Computed values

Calculations on RbHf2Br9 [P2/c] with r2SCAN and r2SCAN+rVV10 yield a wavenumber of the highest-lying longitudinal polar phonon of 251 cm-1. Calculations on Sr3FeScO6 [R-3c] with r2SCAN+U and HSE06 yield a wavenumber of the highest-lying longitudinal polar phonon of 611 cm-1. Calculations on AgCuGa2O4 [P-6m2] with r²SCAN yield a wavenumber of the highest-lying longitudinal polar phonon of 758 cm-1. With r2SCAN+U and HSE06, we obtain for LiCrSi2O6 [C2/c] a wavenumber of the highest-lying longitudinal polar phonon of 1201 cm-1. With r²SCAN, we obtain for LaBiO3 [R-3] a wavenumber of the highest-lying longitudinal polar phonon of 604 cm-1. Calculations on C11H10Cl2N4OZn [Fdd2] with r2SCAN and r2SCAN+rVV10 yield a wavenumber of the highest-lying longitudinal polar phonon of 3412 cm-1. Calculations on ZnTi(SO4)3 [R3c] with r²SCAN yield a wavenumber of the highest-lying longitudinal polar phonon of 1307 cm-1. With r²SCAN, we obtain for Ba2HoSbO6 [Fm-3m] a wavenumber of the highest-lying longitudinal polar phonon of 712 cm-1. With r²SCAN, we obtain for Tl2Zr3OF12 [R-3m] a wavenumber of the highest-lying longitudinal polar phonon of 673 cm-1. Calculations on monoclinic yttrium(III) oxide with r²SCAN yield a wavenumber of the highest-lying longitudinal polar phonon of 644 cm-1. With r²SCAN, we obtain for PrPO4 [P21/c] a wavenumber of the highest-lying longitudinal polar phonon of 1172 cm-1. Calculations on Sr6InCr(BO3)6 [R-3] with r2SCAN+U and HSE06 yield a wavenumber of the highest-lying longitudinal polar phonon of 1352 cm-1. Calculations on Ca(VO)2(PO4)2 [Fdd2] with r2SCAN+U and HSE06 yield a wavenumber of the highest-lying longitudinal polar phonon of 1159 cm-1. With r²SCAN, we obtain for LaOS [Cmce] a wavenumber of the highest-lying longitudinal polar phonon of 508 cm-1. Calculations on Ca2ZnBiSb [Cmc21] with r2SCAN and r2SCAN+rVV10 yield a wavenumber of the highest-lying longitudinal polar phonon of 245 cm-1. With r2SCAN+U and HSE06, we obtain for MnSc2TiO6 [R3] a wavenumber of the highest-lying longitudinal polar phonon of 753 cm-1. With r2SCAN and r2SCAN+rVV10, we obtain for MgSb2Te4 [R-3m] a wavenumber of the highest-lying longitudinal polar phonon of 242 cm-1. With r²SCAN, we obtain for Rb2Al2Sb2O7 [P-3m1] a wavenumber of the highest-lying longitudinal polar phonon of 1028 cm-1. With r2SCAN+U and HSE06, we obtain for Rb2Nb6VCl18 [R-3] a wavenumber of the highest-lying longitudinal polar phonon of 350 cm-1. With r2SCAN and r2SCAN+rVV10, we obtain for ZnBeTe2 [Pna21] a wavenumber of the highest-lying longitudinal polar phonon of 474 cm-1. With r²SCAN, we obtain for Zn2GeSiAs4 [I-4] a wavenumber of the highest-lying longitudinal polar phonon of 391 cm-1. Calculations on NASICON-type AgHf2(PO4)3 with r²SCAN yield a wavenumber of the highest-lying longitudinal polar phonon of 1249 cm-1. With PBEsol+U, we obtain for Sr2CuO2F2 [I4/mmm] a wavenumber of the highest-lying longitudinal polar phonon of 541 cm-1. Calculations on YInTeSe [R3m] with r2SCAN and r2SCAN+rVV10 yield a wavenumber of the highest-lying longitudinal polar phonon of 211 cm-1.